First-principles data

Formula  Space group  System  Method  Superconducting temperature by isotropic Eliashberg theory [K]  Superconducting temperature by anisotropic Eliashberg theory in r2SCAN, with any correction for spin-orbit coupling [K]  Electron-phonon coupling λ  Logarithmic mean energy of the phonons that couple in r2SCAN, with any correction for spin-orbit coupling [meV]  Sommerfeld coefficient γ in r2SCAN, with any correction for spin-orbit coupling [mJ/(mol K²)]  Product of λ and the phonons' mean square energy in r2SCAN, with any correction for spin-orbit coupling [meV²]
Sc3SnN  No. 221  spin-orbit: if heavy  Eliashberg theory (on r²SCAN's linear response, with PBEsol's spin-orbit correction)  0.0  0.3  0.34  24.7  8.83  307